Simulation summary

At the DFT-r2SCAN level, Cs3In5Ga4 [I-4m2] shows a unit cell volume of 750.2 Å³, a number of atoms in the cell of 24 and a volume per atom of 31.26 Å³.
At the PET-OMAD-S (machine-learned potential) level, LaRhGa [P63/mmc] (remark: doubtful: it relaxed to a cell whose proportions differ from the given one's by over 8%) shows a unit cell volume (Z = 2) of 126.2 Å³.
At the DFT (LDA) level, CoAuTl3 [P3m1] shows a unit cell volume (Z = 1) of 102.8 Å³ and a volume per atom of 20.56 Å³.
At the SCAN+rVV10 level, Ba2BiNbO6 [C2/m] shows a unit cell volume (20 atoms) of 312.2 Å³.
At the r2SCANh level, NbSbO4 [Pc] shows a unit cell volume of 163.3 Å³ and a number of atoms in the cell of 12.
At the PET-OMAD-S (machine-learned potential) level, In3NO3 [R-3m] shows a unit cell volume (hexagonal axes, Z = 6) of 576.9 Å³.
According to DFT-r2SCAN, Ca4MgIr [C2/c] has a unit cell volume (Z = 4) of 750.5 Å³.
At the DFT-PBEsol level, CrMn5 [Amm2] shows a unit cell volume (12 atoms) of 125.9 Å³.
At the DFT-r2SCAN level, Y2CuAu [Amm2] shows a unit cell volume (8 atoms) of 182.4 Å³.
At the DFT-r2SCAN level, Zr2N2Se [P63/mmc] shows a unit cell volume of 153.2 Å³ and a number of formula units Z of 2.
At the r2SCAN+rVV10 level, CsGa3Th3Te3 [C2/m] shows a unit cell volume (Z = 8) of 2636 Å³ and a volume per atom of 32.95 Å³.
At the DFT-r2SCAN level, MgZrMn2Ge2 [P4mm] shows a unit cell volume (6 atoms) of 103.7 Å³ and a volume per atom of 17.29 Å³.
According to r2SCAN+D3(BJ)-ATM, Tl2Ga2Se3Te [R3m] has a unit cell volume (hexagonal axes) of 702.9 Å³ and a number of atoms in the cell of 24.
At the DFT-PBEsol level, SrAu6Si [R-3m] shows a unit cell volume (hexagonal axes) of 504.1 Å³ and a number of atoms in the cell of 24.
According to SevenNet-l3i5 (machine-learned potential), NiNbVO6 [P1] (remark: doubtful) has a unit cell volume of 109.0 Å³ and a number of formula units Z of 1.
At the DFT-r2SCAN level, rock-salt ScSb [Fm-3m] shows a unit cell volume (Z = 4) of 203.5 Å³.